Calculated properties

| crystal | space group | theory | magnetic moment per atom [μB per atom] |
|---|---|---|---|
| NH4Cl | P-43m | r2SCAN+rVV10 | 0.00 |